r²SCAN, harmonic, at constant volume gives Ba3CaTb8Pd4O20 in I4 a harmonic heat capacity at 298 K by r2SCAN of 749 J/(mol K).

r²SCAN+rVV10, harmonic, at constant volume predicts that LuSc2O3Cl3 in Pmmn has a harmonic heat capacity at 298 K by r2SCAN of 187.2 J/(mol K).